Computed values

r2SCAN+rVV10 gives tetragonal Bi4SnLa2 in I4/mmm a unit cell volume (Z = 2) of 459.8 Å³.
TM gives monoclinic Ti2TaHfN2 in Pm a unit cell volume (Z = 1) of 79.20 Å³.
r2SCAN meta-GGA predicts that tetragonal W2GeSiO8 in I-4 has a unit cell volume (24 atoms) of 245.4 Å³.
DFT-LDA predicts that tetragonal Nb3Ta2 in I4/mmm has a unit cell volume of 172.1 Å³, a number of formula units Z of 2 and a volume per atom of 17.21 Å³.
SOGGA predicts that tetragonal Pt4Pd4Si3Ge in I4mm has a unit cell volume of 355.1 Å³ and a number of atoms in the cell of 24.
r2SCAN meta-GGA gives tetragonal Sc2Ba3O6 in I4/mmm a unit cell volume of 368.7 Å³ and a number of atoms in the cell of 22.
r2SCAN meta-GGA gives PdNiIn2 in Fm-3m a unit cell volume of 262.1 Å³, a number of atoms in the cell of 16 and a volume per atom of 16.38 Å³.
HSE06 hybrid DFT predicts that rhombohedral Be4CdSSe4 in R3m has a unit cell volume (hexagonal axes, Z = 3) of 554.9 Å³.
r2SCAN meta-GGA predicts that tetragonal Bi2NiRuTi2 in I-42d has a unit cell volume of 463.7 Å³ and a number of atoms in the cell of 24.
rSCAN gives zinc blende BiGa a unit cell volume of 255.8 Å³ and a number of formula units Z of 4.
r2SCAN meta-GGA predicts that Pd3Bi in I4/mmm has a unit cell volume of 276.3 Å³, a number of atoms in the cell of 16 and a volume per atom of 17.27 Å³.
MS2 predicts that monoclinic AlGaInAsSb2 in Cm has a unit cell volume (24 atoms) of 684.9 Å³.
DFT-LDA gives TiSnO4 in Cmmm a unit cell volume (12 atoms) of 131.0 Å³.
r2SCAN meta-GGA predicts that cubic RuCrTa2 in Fm-3m has a unit cell volume of 242.2 Å³ and a number of formula units Z of 4.
r2SCAN meta-GGA gives monoclinic ZrNa2S3 in C2/m a unit cell volume (24 atoms) of 504.2 Å³.
MACE-MPA-0 (machine-learned potential) gives hexagonal Al2CuPtTi2 in P-6m2 a unit cell volume of 90.08 Å³ and a number of atoms in the cell of 6.
r2SCAN meta-GGA gives L12 In3Yb a unit cell volume of 97.68 Å³ and a number of formula units Z of 1.
r2SCAN+U gives rhombohedral Cu2SiO4 in R-3 a unit cell volume (hexagonal axes) of 1412 Å³, a number of atoms in the cell of 126 and a volume per atom of 11.21 Å³.
non-SCC DFTB (tight binding) gives β-cristobalite SiO2 in I-42d a unit cell volume (Z = 4) of 169.0 Å³.
r2SCAN meta-GGA predicts that orthorhombic SnAg3 has a unit cell volume (8 atoms) of 150.5 Å³.
r2SCAN+D3(BJ) gives orthorhombic IrSbS in Pca21 a unit cell volume (Z = 4) of 221.0 Å³.
PBE+D3(BJ) gives trigonal MoTaS3Se in P3m1 a unit cell volume (6 atoms) of 111.9 Å³.
r2SCAN meta-GGA predicts that ErMo2Al3Si in Fmm2 has a unit cell volume (28 atoms) of 460.6 Å³.
DFT (PBEsol) gives face-centered cubic Cu a unit cell volume of 45.59 Å³ and a number of atoms in the cell of 4.